First-principles data

HSE06 predicts that rh-In₂O₃ has a calculated E_gap of 2.80 eV. When In2O3 (R-3c) is measured, the optical gap is 3.7 eV (corundum (α)). r²SCAN gives the (112̄0) surface plane of YLi₂RbCl₆ (space group R3̄) (13.0-Å-thick slab) a calculated E_gap of 5.13 eV. PBEsol predicts that CrSe (space group P6₃/mmc) (remark: not the ground state) has a lowest ω_opt(Γ) (< 0 if imaginary) of 159.4 cm^-1. r²SCAN predicts that Fe₂Hf₃Si₃ (space group Cmcm) has a ⟨V_Bader⟩(Hf) of 14.4 Å^3, a ⟨V_Bader⟩(Fe) of 13.6 Å^3 and a ⟨V_Bader⟩(Si) of 17.7 Å^3.